DFT results

VMoC2 (R3m) | GGA-PBEsol | unit cell volume (hexagonal axes) 114.1 Å³ | number of formula units Z 3
HfRh (Pm-3m) | vdW-DF3-opt2 | unit cell volume (Z = 1) 34.14 Å³ | volume per atom 17.07 Å³
Rh3Sn2Si (P-62m) | r²SCAN | unit cell volume 110.0 Å³ | number of atoms in the cell 6
MgYSc (P4/nmm) | r²SCAN | unit cell volume 161.0 Å³ | number of atoms in the cell 6
Pt3CoGeSi3 (Pm) | GGA-PBEsol | unit cell volume 114.3 Å³ | number of atoms in the cell 8
YSi2 (P6/mmm) | mBEEF | unit cell volume (3 atoms) 56.46 Å³
SnSi3 (P-6m2) | GFN1-xTB (tight binding) | unit cell volume (8 atoms) 194.0 Å³ | volume per atom 24.25 Å³
In2Ga2P3As (R3m) | vdW-DF-C09 | unit cell volume (hexagonal axes) 577.4 Å³ | number of formula units Z 3 | volume per atom 24.06 Å³
TiW3 (P4/mmm) | HSE | unit cell volume 63.02 Å³ | number of formula units Z 1 | volume per atom 15.76 Å³
Hf3NbN4 (R-3m) | GGA-PBEsol | unit cell volume (hexagonal axes) 268.4 Å³ | number of formula units Z 3
BaLi2 (P6/mmm) | GGA-PBEsol | unit cell volume 108.4 Å³ | number of formula units Z 1 | volume per atom 36.14 Å³
ordered AgGa2.5Al0.5 (I4/mmm) | GGA-PBEsol | unit cell volume 273.4 Å³ | number of atoms in the cell 16